DFT results

crystal	symmetry	case	theory	result
wolframite-type scandium tantalate	P2/c	-	DFT (r2SCAN)	mean polar LO phonon energy 85 meV
Mg4GeSe4S	Cm	-	DFT-PBEsol	average distance d_avg from S to the 6 nearest atoms 2.664 Å; average distance d_avg from Se to the 6 nearest atoms 2.732 Å
Cs6Br5Cl	C2/m	-	hybrid DFT (HSE06)	calculated Eg^dir 5.61 eV; calculated electronic band gap Eg with SOC included 5.44 eV; calculated SOC-corrected minimum direct gap 5.44 eV
post-perovskite PtCaO3	-	on the r2SCAN structure	RPA	K0 177 GPa
CaNiC2O6	R-3	(01-12) surface, top layer C, then O, from the bulk band edges	r2SCAN+U	VBM depth below vacuum 7.39 eV
CCl3F3Ge	C2/m	+2% uniaxial strain along [100]	rVV10	energy relative to the unstrained structure 0.403 meV per atom; stress along the uniaxial loading direction (positive for tension) 0.307 GPa
CaOsO3	Pnma	-	DFT (r2SCAN)	formation enthalpy -1.96 eV atom⁻¹
Sn4Rh6Sc	P-6m2	-	DFT (r2SCAN)	bare Drude plasma energy 3.04 eV; minimum unscreened plasma energy over polarizations 2.88 eV; position of the lowest plasmon resonance 15.77 eV; Q_LSP (−ε′/ε″) at 633 nm 0.09; total solar absorptance of an opaque surface 44 %; luminous transmittance of a 10 nm thick film 28 %
Fe4B6O12S	Cm	-	r2SCAN+U	volume per atom 10.0 Å^3/atom
SnCsF2Br	Cm	+1.5% uniaxial strain along [010], other dimensions held	hybrid DFT (HSE06)	calculated bandgap energy 3.85 eV
BaCa2Ti2O7	I4/mmm	-	r2SCAN+rVV10	magnetization M 0.00 μB per atom
C13H20BrNO2	P-1	-	r2SCAN+rVV10	formation energy relative to the convex hull 165 meV per atom; cohesive energy 4.50 eV atom⁻¹; density 1.50 g/cm3